Simulation summary

## LaPdGeP in P4/nmm
r2SCAN results
principal component of the electric field gradient at the lanthanum site: 5.01 ×10²¹ V/m²
La quadrupolar asymmetry parameter η$_Q$: 0.00
absolute value of eQV_zz/h at the lanthanum nucleus: 25.0 MHz
max. NQR freq. (La): 5.35 MHz
principal component of the electric field gradient at the germanium site: 1.13 ×10²¹ V/m²
Ge quadrupolar asymmetry parameter η$_Q$: 0.00

## amorphous Si–N–O (40 at.% Si, 40 at.% N and 20 at.% O), Bi dopant on a Si site (Bi$_{Si}$), site average
r2SCAN results
remark: the same calculation in HSE06 failed its lab check in oxides; a learned potential made the glass
(+/0) charge transition level above the VBM: 0.53 eV
(0/-) charge transition level above the VBM: 0.53 eV
(-/2-) charge transition level above the VBM: 3.37 eV
(+/-) charge transition level above the VBM: 0.53 eV

## Te2SeSO8 in No. 8, (010) in-plane biaxial strain of +3%, no out-of-plane cell relaxation
r2SCAN results
calculated band gap: 3.38 eV

## c-boron nitride, vacancy-H pair (V$_{N}$–H$_{i}$)
PBE0 results
remark: the atom fills the vacancy; v_N–H_i can rearrange into a lower defect
(2+/+) charge transition level above the VBM: 3.52 eV

## tetragonal LaTi$_2$Ir$_2$ in No. 139
r2SCAN results
absorption cross section per unit volume of a small sphere in water from 400 to 700 nm: 14 μm²/μm³
absorption cross section per unit volume of a small sphere in water from 700 to 1350 nm: 5.2 μm²/μm³

## hexagonal ScCuGe in No. 189
r2SCAN results
Sc 3d projected DOS at the Fermi level (states/eV per Sc atom): 0.30
Cu 3d projected DOS at the Fermi level (states/eV per Cu atom): 0.035
Ge 4s projected DOS at the Fermi level (states/eV per Ge atom): 0.003
Ge 4p projected DOS at the Fermi level (states/eV per Ge atom): 0.078

## CaLaNi2Si4 in Amm2, at 2 GPa
r2SCAN results
maximum first-shell Si–neighbour separation r$_{max}$: 2.411 angstrom
relative volume change: -1.804 %

## trigonal MnInPuCl$_6$ in No. 163
r2SCAN+U+rVV10 results
formation energy from the elements: -1.78 eV/atom